Simulation summary

Compound	Symmetry	Functional	Result
RbNp2Cl6	P-1	r²SCAN+rVV10 shifted to the HSE06 gap	refractive index n at 13° from [010] (λ = 589 nm) 1.81; refractive index at 589 nm in a direction 35° from the a axis 1.89; principal index of refraction at λ = 589 nm with vibration direction 10° from c 2.12
triclinic C16H19NO3S	#1	r²SCAN+rVV10 shifted to the HSE06 gap	n(589 nm) for E ⊥ bc 1.59; principal index of refraction at λ = 589 nm with vibration direction 33° from c 1.85; refractive index n at 24° from [010] (λ = 589 nm) 1.93
monoclinic potassium promethium terbium selenide K3PmTb2Se6	#12	r²SCAN+rVV10 shifted to the HSE06 gap	refractive index along c* at a wavelength of 589 nm 2.31; index of refraction for b-polarized light (589 nm) 2.50; refractive index along the a axis at 589 nm 2.50
rhombohedral potassium manganese chloride K2Mn3Cl8	#166	r²SCAN+U+rVV10 shifted to the HSE06 gap	RI at 589 nm (polarization ⊥ c) 1.71; refractive index n in the crystallographic c direction at λ = 589 nm 1.69
tetragonal CuGeInS4	#82	r²SCAN shifted to the HSE06 gap	RI at 589 nm (polarization ⊥ c) 2.73; refractive index n in the crystallographic c direction at λ = 589 nm 2.68
triclinic C22H36CuN6O12	#2	r²SCAN+rVV10 shifted to the HSE06 gap	refractive index at 589 nm in a direction 30° from the a axis 1.51; principal index of refraction at λ = 589 nm with vibration direction 27° from c 1.68; refractive index n at 40° from [010] (λ = 589 nm) 1.78
triclinic C13H13N5O6	#2	r²SCAN+rVV10 shifted to the HSE06 gap	refractive index at 589 nm in a direction 31° from the a axis 1.62; principal index of refraction at λ = 589 nm with vibration direction 37° from c 1.83; refractive index n at 52° from [010] (λ = 589 nm) 2.31
rhombohedral lead neptunium bromide PbNpBr6	#148	r²SCAN+rVV10 shifted to the HSE06 gap	RI at 589 nm (polarization ⊥ c) 2.19; refractive index n in the crystallographic c direction at λ = 589 nm 2.20